Computed values

[r²SCAN+rVV10 and r²SCAN] InAlSeS2 [Cmc2_1]: electron Frohlich coupling = 0.791, electron polaron binding = 28 meV, electron polaron mass = 0.34 m_e, hole Frohlich coupling = 1.41, hole polaron binding = 50 meV, hole polaron mass = 1.1 m_e